First-principles data

GaAl4P2As3 [R3m] by PBEsol → unit cell volume (hexagonal axes, 30 atoms) 654.4 Å³
Ba2La2Ag3O8 [I4/mmm] by r2SCAN → conventional cell volume 480.6 Å³, number of formula units Z 2
Mg2SnSi(SO4)6 [R3] by r2SCANh → volume of the unit cell (hexagonal axes) 1255 Å³, number of formula units Z 3, volume per atom 12.30 Å³
Mo3Ni [Pm-3n] by SOGGA → volume of the unit cell (Z = 2) 112.0 Å³, volume per atom 14.00 Å³
NaCl-type SnS by r2SCAN+SOC → unit-cell volume (Z = 4) 194.8 Å³, volume per atom 24.35 Å³
Tl2MgSnTe4 [I-42m] by r2SCAN+rVV10 → unit cell volume (Z = 2) 521.6 Å³
ZnScPdNi [F-43m] by r2SCAN-L → cell volume V (16 atoms) 238.2 Å³, volume per atom 14.89 Å³
Y2RuNi3 [R-3m] by rVV10 → volume of the conventional unit cell (hexagonal axes) 294.0 Å³, number of atoms in the cell 18, volume per atom 16.33 Å³